Computed values

Ba₂GdCu₃O₆ (space group P4/mmm, #123)
functional: r2SCAN+U, with HSE06's ε∞
low-frequency dielectric constant: 15.6

LaCuO3 (space group Pnma)
functional: r2SCAN+U
E_hull (compound itself excluded from the hull): 55 meV/atom

Ir₂Si (010) (Pnma) deposited on CoSi₂ (110) (Fm3̄m)
functional: r2SCAN+rVV10
work of interfacial separation: 4.46 J/m²
shortest nearest-neighbour distance across the interface: 2.32 angstrom
work function difference (Ir₂Si minus CoSi₂): 0.23 eV

F-43m CdTe(110) on Pn-3m SiC2N4(110)
functional: r2SCAN+rVV10
work of interfacial separation: 0.301 J/m²
shortest nearest-neighbour distance across the interface: 2.24 angstrom
interface dipole: -0.00365 eV